First-principles data

rhombohedral Rh3Zn2 (R-3m, no. 166) / PBEsol+DMFT / electronic heat capacity coefficient γ 15.540 mJ/(mol K²)
hexagonal TiSe (P-6m2, no. 187) / PBEsol+DMFT / electronic heat capacity coefficient γ 1.064 mJ/(mol K²)
Ti2SiWC4 (P3m1) / PBEsol+DMFT / electronic heat capacity coefficient γ 10.464 mJ/(mol K²)
rhombohedral Hf2Mo3Cr (R-3m, no. 166) / PBEsol+DMFT / electronic heat capacity coefficient γ 8.574 mJ/(mol K²)
triclinic Fe2Co3Ni3 (P-1, no. 2) / PBEsol+DMFT / electronic heat capacity coefficient γ 114.56 mJ/(mol K²)
cubic TiCo4Ni (F-43m, no. 216) / PBEsol+DMFT / electronic heat capacity coefficient γ 73.20 mJ/(mol K²)
monoclinic CoRu5Sn6 (C2/m, no. 12), (001) biaxial strain, ε = -2.4% / PBEsol+DMFT / electronic heat capacity coefficient γ 65.17 mJ/(mol K²)
CoAu5In2Bi2 (P3m1) / PBEsol+DMFT / electronic heat capacity coefficient γ 13.58 mJ/(mol K²)
hexagonal TiLi2 (P6/mmm, no. 191) / PBEsol+DMFT / electronic heat capacity coefficient γ 9.642 mJ/(mol K²)
CoCuAl (I4mm) / PBEsol+DMFT / electronic heat capacity coefficient γ 4.056 mJ/(mol K²)
Ca3CrN3 (Cmcm) / PBEsol+DMFT / electronic heat capacity coefficient γ 29.743 mJ/(mol K²)
hexagonal Ti3Co2Ga3 (P-62m, no. 189) / PBEsol+DMFT / electronic heat capacity coefficient γ 11.352 mJ/(mol K²)